Formula, Symmetry, Case, Method, Result
TeSe2, "C2, No. 5", -, optB88-vdW, theoretical band gap 0.4 eV
MgCu2P4, Fddd, -, DFT (r2SCAN), mean Bader atomic volume of magnesium 6.9 Å³; mean Bader atomic volume of copper 13.8 Å³; mean Bader atomic volume of phosphorus 20.4 Å³
Sr2ZnWO6, Fm-3m, -, DFT (r2SCAN), principal EFG component V_zz at the Sr site 0.00 ×10²¹ V/m²; principal EFG component V_zz at the Zn site 0.00 ×10²¹ V/m²; principal EFG component V_zz at the W site 0.00 ×10²¹ V/m²; principal EFG component V_zz at the O site 1.97 ×10²¹ V/m²; EFG asymmetry parameter η at the O site 0.00; modulus of the oxygen nuclear quadrupole coupling e²Qq/h 1.22 MHz
Cu3SiS4, "I-42m, No. 121", -, DFT (r2SCAN), ΔE_f -0.5 eV/atom
Na6P4O10·4H2O, "P-1, No. 2", -, DFT (r2SCAN), m_e* at 18° from the ab-plane normal 1.9 m0; electron effective mass at 9° from the b axis 21 m0; CB effective mass m_e* at 28° from the a* direction 44 m0
Mg2Rh2Si, "P4/mbm, No. 127", -, DFT (r2SCAN), principal EFG component V_zz at the Si site 7.10 ×10²¹ V/m²; EFG asymmetry parameter η at the Si site 0.00
Ac3Ta2N5S2, "I4/mmm, No. 139", -, DFT (r2SCAN), hull distance 0.0 meV atom⁻¹; E_coh 6.57 eV/atom; D_calc 9.49 g/cm3; energy of formation including the spin-orbit interaction -1.866 eV/atom
Ti6Al3CN2, "Cm, No. 8", -, MACE-MPA-0 (machine-learned potential), v_t (polycrystal) 4.821 km s⁻¹; Debye temperature from elastic wave velocities 669.9 K
Li2Ga2Se3S, "Fmm2, No. 42", -, PET-MAD-S 1.6 (machine-learned potential), wavenumber of the lowest-lying optical phonon at the Brillouin zone centre (negative if imaginary) -136.8 cm^-1
B27 TiSi, -, -, DFT-PBEsol, average volume per atom 14 Å³ per atom
1T-HfS2, P-3m1, at 4 GPa, rVV10, wavenumber of the lowest-lying optical phonon at the Brillouin zone centre (negative if imaginary) 150.5 cm^-1
Zr6Rh5Au, "Immm, No. 71", -, DFT (r2SCAN), DOS(E_F) (with SOC) 0.90 per eV per atom
B2 HfRu, Pm-3m, -1.5% uniaxial strain along [111], DFT (r2SCAN), "mean density of states in a window of roughly ±0.2 eV centred on E_F 0.182 states/eV per atom; mean carrier speed at the Fermi energy 7.832 10⁵ m/s; E(ε) − E(0) 3.029 meV atom⁻¹; σ (uniaxial, tension positive) -3.754 GPa"
K2MgBr3F, Immm, -, r2SCAN+rVV10, hull distance 59 meV atom⁻¹; E_coh 3.56 eV/atom; D_calc 3.33 g/cm3
Ag(BF4)F, P4/n, -, DFT (r2SCAN), D_calc 4.02 g/cm3; energy relative to the most stable decomposition products -36 meV atom⁻¹; E_coh 4.21 eV/atom
CsPb, I41/acd, at 300 K, DFT (r2SCAN), phonon thermal conductivity (κ_ph) 0.19 W/m·K; lattice thermal conductivity without isotope scattering 0.19 W/m·K; κ_lat (grain size 100 nm) 0.17 W/m·K; phononic thermal diffusivity 0.22 mm²/s; C_V per unit volume 0.84 MJ/(m³ K); heat-capacity-weighted mean anharmonic linewidth relative to frequency (%) 5.6
LaAgNb2O7, I-4m2, -, DFT (r2SCAN), ΔE_f -2.8 eV/atom
SrPtAs, "P63/mmc, No. 194", -, DFT (r2SCAN), plasma frequency ω_p 4.8 eV; root-mean-square Fermi velocity 0.57 ×10⁶ m/s; total density of states at E_F (spin up + spin down) 0.64 per eV per atom; electron-phonon coupling parameter λ_ep 0.80; electron-phonon coupling parameter for transport 0.97; phonon energy at which the cumulative transport electron-phonon coupling reaches half its total 8.6 meV
Cs2LiEuBr6, "Fm-3m, No. 225", -, r2SCAN+rVV10, maximum sphere-projected spin moment 6.25 Bohr magnetons
SrYAgSe3, "C2/m, No. 12", -, r2SCAN+rVV10, mean Bader atomic volume of silver 21.7 Å³; mean Bader atomic volume of strontium 19.4 Å³; mean Bader atomic volume of yttrium 15.1 Å³; mean Bader atomic volume of selenium 32.9 Å³
SrPdPtIn, "R3m, No. 160", -, DFT (r2SCAN), DOS(E_F) (with SOC) 0.43 per eV per atom
AlB2PAs2, "Imm2, No. 44", under uniaxial strain of +1% in the [010] direction, hybrid DFT (HSE06), theoretical minimum direct band gap 2.039 eV
GaAlSb2, P-4m2, electrons, PBEsol on HSE06 bands + SOC, energy of the highest-frequency phonon mode 41 meV
ZrTiRu2Ir2Al2, "P-4m2, No. 115", -, hybrid DFT (HSE06), ΔE_f -1.2 eV/atom
Ca on InAs(001), -, -, DFT (r2SCAN), energy per unit interface area -3.65 J/m2
YCBr, "C2/m, No. 12", -, r2SCAN+rVV10, hyperbolic bandwidth 2.08 eV; average imaginary part of the interband relative permittivity (800–2500 nm) 1.6
C11H14O8, P21, -, r2SCAN+rVV10, electron density-of-states effective mass 6.2 m0; N_c at room temperature 3.9e+20 per cm³; energy distance from the lowest conduction band to the next 0.00 eV; effective mass of a hole (m*_h) 7.6 m0; hole density-of-states effective mass 8.9 m0; effective density of states for holes at room temperature 6.7e+20 per cm³
MgZn2S3, Imm2, "(010) surface, ending in ZnS over MgS, from the bulk band edges", hybrid DFT (HSE06), surface electron affinity 3.4 eV
MoPt2-type VPt2, "Immm, No. 71", -, DFT (r2SCAN), per-axis rms displacement of V atoms from equilibrium at 0 K 0.041 Å; per-axis rms displacement of Pt atoms from equilibrium at 0 K 0.028 Å
Ca2Rh4Sb3As, P-4m2, -, DFT (r2SCAN), bare conduction-electron plasma energy E_p 3.58 eV; smallest eigenvalue of the unscreened plasma frequency tensor 1.75 eV; energy of the lowest plasmon mode 16.42 eV; −ε_1/ε_2 at 633 nm 0.39; α_s (opaque sample) 43 %; visible transmittance T_vis at a film thickness of 10 nm 40 %
Ag2Zn, "I4/mmm, No. 139", -, DFT (r2SCAN), Drude plasma frequency 8.92 eV; √⟨v_F²⟩ 13.2 ×10⁵ m/s; product of resistivity and mean free path 8.58 ×10⁻¹⁶ Ω m²; min. plasma freq. 8.89 eV; max. plasma freq. 8.98 eV; ρ × λ (best axis) 8.28 ×10⁻¹⁶ Ω m²
Ba(VO)2(HSeO3)2(SeO3)2, "P21/c, No. 14", -, r2SCAN+U shifted to the HSE06 gap, "n_b(589 nm) 1.89; n (λ = 589 nm, E nearly ⊥ bc) 1.90; n (λ = 589 nm, E at 5° to c) 1.95"